Q: What does hybrid DFT (HSE06) give for TaHf5 (P-62m, #189)?
A: The softest optical mode frequency at q = 0 (negative if unstable) is 84.18 cm-1.

Task: estimate the HISS result for RhV (Cmmm, #65) (ε_biax = +3% in the (100) plane).
Answer: softest optical mode frequency at q = 0 (negative if unstable) 137.9 cm-1

Task: estimate the DFT (r2SCAN) result for Al3Pt2Y (P6/mmm, #191).
Answer: softest optical mode frequency at q = 0 (negative if unstable) 100.2 cm-1, ρ_ph(300 K) in the ab plane 32.00 uOhm cm, e-ph resistivity at room temperature (I ∥ c) 15.07 uOhm cm, electron-phonon coupling strength λ 0.758 and electronic mean free path ℓ at room temperature 8.027 nm

Q: What does DFT (PBEsol) give for Y2Ir2Cu (Immm) (-4.5% uniaxial strain along [010], other dimensions held)?
A: The softest optical mode frequency at q = 0 (negative if unstable) is 87.02 cm-1.

Task: estimate the SevenNet-l3i5 (machine-learned potential) result for Pt2FeMg (P4/mmm, #123) (ε_biax = -0.5% in the (001) plane) (remark: doubtful: it relaxed to a cell whose proportions differ from the given one's by over 8%).
Answer: softest optical mode frequency at q = 0 (negative if unstable) 68.72 cm-1

Task: estimate the DFT-LDA result for SnZn2SiAs4 (I-42m, #121) (P = 1 GPa).
Answer: softest optical mode frequency at q = 0 (negative if unstable) 63.06 cm-1

Q: What does PET-OMat-S (machine-learned potential) give for Al2Ni8P (Immm, #71)?
A: The softest optical mode frequency at q = 0 (negative if unstable) is 77.56 cm-1.

Q: What does DFT (r2SCAN) give for CdBeSeTe (Pmm2, #25) (+1.5% equibiaxial strain in (100), other strain components zero)?
A: The softest optical mode frequency at q = 0 (negative if unstable) is 67.69 cm-1.